First-principles data

| Formula | Symmetry | Case | Theory | Result |
|---|---|---|---|---|
| Pt6CuSn | Fm-3m | 119Sn Mössbauer spectrum | r²SCAN | tin isomer shift referenced to SnO2 or CaSnO3 1.44 mm/s; Sn quadrupole splitting 0.00 mm/s |
| Sr2Pd3Ga4Sn | P-4m2 | 119Sn Mössbauer spectrum | r²SCAN | tin isomer shift referenced to SnO2 or CaSnO3 1.85 mm/s; Sn quadrupole splitting 0.87 mm/s; EFG tensor eigenvalue V_zz for Sn -10.5 ×10²¹ V/m²; quadrupole asymmetry parameter for tin 0.00 |
| KAu4Sn2 | I-4c2 | 119Sn Mössbauer spectrum | r²SCAN | tin isomer shift referenced to SnO2 or CaSnO3 2.03 mm/s; Sn quadrupole splitting 1.33 mm/s; EFG tensor eigenvalue V_zz for Sn -16.0 ×10²¹ V/m²; quadrupole asymmetry parameter for tin 0.19 |
| Rb2SnIBr5 | I4mm | 119Sn Mössbauer spectrum | r2SCAN+rVV10 | tin isomer shift referenced to SnO2 or CaSnO3 1.10 mm/s; Sn quadrupole splitting 0.07 mm/s; EFG tensor eigenvalue V_zz for Sn -0.81 ×10²¹ V/m²; quadrupole asymmetry parameter for tin 0.00 |
| MgInSn4 | C2/m | 119Sn Mössbauer spectrum | r²SCAN | tin isomer shift referenced to SnO2 or CaSnO3 2.51 mm/s; Sn quadrupole splitting 0.55 mm/s; EFG tensor eigenvalue V_zz for Sn -6.50 ×10²¹ V/m²; quadrupole asymmetry parameter for tin 0.42 |